First-principles data

r²SCAN predicts that Li2CuAsO4 [Pmn21] has an enthalpy of formation of -1.63 eV per atom.

r2SCAN+rVV10 gives SmSI-type hafnium chloronitride a magnetization M of 0.00 Bohr magnetons per atom.

HSE06 predicts that Mn2Si(P2O7)2 [C2/c] has a calculated band gap E_g of 5.46 eV.

r²SCAN predicts that amorphous Fe50Co36B14 (remark: a learned potential made the glass) has a mass density of 7.869 g/cm³, an average CN of 12.455, an average bond length d_avg of 2.488 angstrom and an energy of formation of 0.035 eV per atom.

r²SCAN predicts that TiNb3Al4 [Pmn21] has a stiffness coefficient c44 of 64.6 GPa, a stiffness coefficient c55 of 93.6 GPa and a stiffness coefficient c66 of 72.7 GPa.

HSE06, with r2SCAN's spin-orbit correction predicts that Zn2SnSiP4 [I-4] has a calculated absorber band gap in the cell of 2.01 eV.

r²SCAN gives Sr3GaN3 [P63/m] an enthalpy of formation of -0.81 eV per atom.

r²SCAN predicts that Rh3IrZn2 [P4/mmm] (remark: metallic, and in good metals electrons carry most of the heat) has a bulk-to-shear modulus ratio of 2.51, a longitudinal elastic wave velocity (v_l) of 5.16 km s⁻¹, a shear-wave speed c_s of 2.63 km s⁻¹, a v_m of 2.95 km s⁻¹, a Debye temperature θ_D of 368 K and a glass limit of κ_lat of 1.0 W m-1 K-1.